Compound & Symmetry & System & Theory & Remark & Result \\
\hline
MoS$_{2}$ & P6$_{3}$/mmc, #194 & niobium substitutional on molybdenum (Nb$_{\mathrm{Mo}}$) & r2SCAN+rVV10 with HSE06 band edges & further charges may be stable; The perfect crystal gains by a distortion that a defect or a carrier set off in another calculation, so it is probably unstable at 0 K, and these numbers are for the undistorted form & zero phonon line (electron capture at charge 0) 1.30 eV; relaxation energy (electron capture at charge 0) 0.02 eV; emission peak if radiative (electron capture at charge 0) 1.29 eV; emission width at 300 K (electron capture at charge 0) 0.07 eV \\
AlCr$_{3}$Na$_{4}$O$_{8}$ & R$\bar{3}$m, #166 & - & r2SCAN+U & - & electron density of states mass 2.0 m_e; effective density of conduction states at 300 K 7.3e+19 per cm³; distance to the next conduction band of its spin 0.09 eV; hole mass 5.1 m_e; hole density of states mass 6.5 m_e; effective density of valence states at 300 K 4.2e+20 per cm³ \\
BaF$_{4}$Sr & P4/mmm, #123 & - & r2SCAN shifted to the HSE06 gap & - & onset of direct absorption at 1 per μm 8.76 eV; computed onset above band gap 0.23 eV; onset of direct absorption at 10 per μm 9.83 eV; direct absorption at 589 nm 0.00 per μm; efficiency of an ideal solar cell 0.5 μm thick by direct absorption 0.0 % \\
BaCuGa & P$\bar{1}$, #2 & - & r2SCAN+rVV10 & - & formation energy -0.28 eV/atom \\
NaAgF4 & I4/mcm & (001) surface, ending in half a plane of Na over 2 F & r2SCAN & - & tensile surface stress averaged over directions -0.7 N/m \\
O$_{4}$Pb$_{2}$V & I4/mmm, #139 & constrained to the Ba$_{2}$VO$_{4}$ lattice & r2SCAN & - & mean distance to the nearest neighbour 2.130 Å; mean distance from the Pb site to its 9 nearest neighbours 2.779 Å \\
Pt3AuAs8 & R-3 & - & r2SCAN & - & permittivity at 633 nm (ε1) 18; permittivity at 633 nm (ε2) 24 \\
F$_{6}$TiV(210) surface & Fm$\bar{3}$m, #225 & terminated by F (out of TiVF$_{4}$) over half a layer of F, TiVF$_{3}$ (out of TiVF$_{4}$) and 2 F & r2SCAN+U & - & surface energy 0.72 J/m2 \\